DFT results

When a substitutionally disordered alloy of Cu2HgSiSe3S (space group Pmn21) is calculated with HSE06 hybrid DFT, the theoretical bowing constant of the band gap is 0.01 eV.